Calculated properties

Calculations on Ti6PtAu [Pm-3] with r2SCAN yield a stiffness matrix element C11 of 272 GPa, a stiffness matrix element C12 of 93.8 GPa and a stiffness matrix element C44 of 65.2 GPa.
With BEEF-vdW, we obtain for Y4AuAsSe2 [P-1] a near-Fermi-level density of states (DOS, window half-width ≈ 0.4 eV) of 0.545 states/eV per atom.
Calculations on Nb7Fe6B8 [P6/m] with r2SCAN yield a largest sphere-integrated spin magnetisation of 1.83 Bohr magnetons.
With OFR2, we obtain for the Fe_Ti defect in TiAu2 [I4/mmm] (substitution level 1/9) (remark: doubtful: it includes the strain energy of another functional's geometry) a substitution energy E_sub of 1.86 eV.
Calculations on SrAmVO4 [I4mm] with r2SCAN+U yield a reflectance at 450 nm of 14 %, a reflectance at 550 nm of 9 %, a reflectance at 633 nm of 5 % and a reflectance at 650 nm of 5 %.
With PBEsol, we obtain for YInO3 [P63/mmc] (fixed LaInO3 cell) a lowest optical phonon frequency at Γ (imaginary shown as negative) of -99.29 1/cm.
Calculations on PbGe9 [I-4m2] (+0.5% biaxial strain in the (100) plane) with GFN1-xTB (tight binding) yield an atomic volume of 25.9 Å3/atom.
With r2SCAN+U, we obtain for SrFeF4 [I4/mcm] an average on-site force constant of Sr of 137 N/m, an average on-site force constant of Fe of 198 N/m and an average on-site force constant of F of 89 N/m.
Calculations on MgZr5Zn4 [P4/mmm] with r2SCAN yield a Zr–Zn nearest-neighbor distance of 2.88 Å and a Mg–Zr nearest-neighbor distance of 3.03 Å.
With r2SCAN+rVV10 with HSE06 band edges, we obtain for the Ag_i defect in AgAuCl4 [C2/c] (equilibrated with the crystal's decomposition phases) (remark: further charges may be stable) a formation energy E_f of the defect with charge +1 for a Fermi level at the top of the valence band of -0.56 eV.
With r2SCAN, we obtain for La2In3N5 [P21] a crystal density of 6.44 g/cm³, an E_hull (compound itself excluded from the hull) of 32 meV per atom and a cohesive energy of 4.54 eV atom⁻¹.
Calculations on cubic BN with HSE06+D3 yield a net magnetic moment μ of 0.00 Bohr magnetons per atom.
Calculations on ZrTi2Fe [P4/mmm] with r2SCAN yield a net magnetic moment μ of 0.02 Bohr magnetons per atom.
With r2SCAN, we obtain for GdScS3 [Pnma] a largest sphere-integrated spin magnetisation of 6.97 Bohr magnetons and an energy difference E_non-AM − EAM between the most stable non-altermagnetic and altermagnetic orders of -0.1 meV per magnetic atom.
Calculations on Pt3Pd2 [I4/mmm] with PET-OMat-S (machine-learned potential) yield an isotropic shear modulus μ (Hill approximation) of 42.59 GPa, a Young's modulus (Voigt–Reuss–Hill average) of 119.7 GPa, an elastic tensor component C11 of 295.3 GPa, an elastic tensor component C12 of 149.8 GPa, an elastic tensor component C13 of 192.0 GPa and an elastic tensor component C33 of 242.1 GPa.
Calculations on the NiPdSb6(100) surface [C2/m] (NSP calculation) with r2SCAN+rVV10 yield a surface energy of 0.68 J/m².
With r2SCAN+rVV10, we obtain for Mg4SnGe11Se24 [P312] a B0 of 34 GPa.
With r2SCAN, we obtain for HoPaN2Se [I4mm] a protactinium electric field gradient (Vzz) of 51.9 ×10²¹ V/m², an electric field gradient asymmetry η at the protactinium nucleus of 0.00, a nitrogen electric field gradient (Vzz) of 1.19 ×10²¹ V/m², an electric field gradient asymmetry η at the nitrogen nucleus of 0.61, a modulus of the nitrogen nuclear quadrupole coupling e²Qq/h of 0.587 MHz and a highest NQR transition frequency for N of 0.530 MHz.
As measured, GeS2 (amorphous) has a shear modulus of 8.9 GPa and a Young's modulus of 20 GPa. Calculations on low-temperature GeS2 [Fdd2] with r2SCAN+rVV10 yield a shear modulus G of 15 GPa and a Young's modulus of 36 GPa.
With MACE-MPA-0 (machine-learned potential), we obtain for FeCu2Ga4 [I4/mmm] a lowest optical phonon frequency at Γ (imaginary shown as negative) of 43.12 1/cm.
With HSE06, we obtain for Ta8Al [I4/mmm] (+0.5% biaxial strain parallel to (001)) a near-Fermi-level density of states (DOS, window half-width ≈ 0.2 eV) of 0.745 states/eV per atom, a strain energy of 0.705 meV per atom and an avg. in-plane stress (+ = tension) of 1.017 GPa.
With r2SCAN+rVV10, we obtain for Pb4O2SCl2 [C2/m] an in-plane me* of 0.29 m_0, a m*_DOS (electrons) of 0.31 m_0, an effective density of states at the conduction band edge at room temperature of 4.2e+18 cm^-3, an energy separation between the two lowest conduction bands of 1.08 eV, a hole effective mass mp* of 0.80 m_0 and a hole effective mass parallel to the layers of 0.92 m_0.
Calculations on MnFeO4 [P2/c] with r2SCAN+U yield a stiffness matrix element C11 of 274 GPa, a stiffness matrix element C12 of 157 GPa, a stiffness matrix element C13 of 142 GPa, a stiffness matrix element C22 of 324 GPa, a stiffness matrix element C23 of 140 GPa and a stiffness matrix element C33 of 374 GPa.
Calculations on L10 FePd with r2SCAN with spin-orbit coupling in second variation yield a r2SCAN orbital moment on the atom with the largest magnetic moment of 0.055 Bohr magnetons.
Calculations on Y3Mg3Ag2Ga [P-62m] with r2SCAN yield a mean net atomic charge of Y from Bader analysis of 1.55 e, a mean net atomic charge of Mg from Bader analysis of 1.27 e, a mean net atomic charge of Ag from Bader analysis of -2.66 e and a mean net atomic charge of Ga from Bader analysis of -3.16 e.
With r2SCAN, we obtain for the V_Ba^× defect in cubic BaOsO3 (supercell of 35 atoms) an average outward breathing displacement of the defect's nearest neighbours of 0.059 Å and a maximum host-atom displacement Δr_max of 0.062 Å.
Calculations on mobile holes (h⁺) in melilite-type Ba2ZnGe2OS6 with r2SCAN+SOC yield a thermoelectric power at 600 K and a carrier density of 1e+18 cm⁻³ of 772 uV/K, a thermoelectric power at 600 K and a carrier density of 1e+19 cm⁻³ of 573 uV/K, a thermoelectric power at 600 K and a carrier density of 1e+20 cm⁻³ of 375 uV/K and a thermoelectric power at 600 K and a carrier density of 1e+21 cm⁻³ of 175 uV/K.
With HSE06, we obtain for a nearest-neighbor Ta_Zr–Y_Zr pair in monoclinic ZrO2 (remark: shallow levels aren't counted) a highest stable charge state q_max of 1 e and a minimum stable charge of -1 e.
Calculations on Sn2SBrCl [P2/c] with r2SCAN+rVV10 yield an energy separation ΔE to the next valence band of 1.25 eV.
With r2SCAN+rVV10, we obtain for Rb4GaBr5 [I4] an E_above_hull of 63 meV per atom, a cohesive energy of 3.05 eV atom⁻¹ and a crystal density of 3.53 g/cm³.
With r2SCAN+U+rVV10, we obtain for TiBr2 [P-3m1] a root-mean-square displacement of Ti along one axis at 298 K of 0.121 Å and a root-mean-square displacement of Br along one axis at 298 K of 0.122 Å.
Calculations on Y2Pt9Ge [P4/mmm] with r2SCAN yield a N(EF) of 0.52 per eV per atom.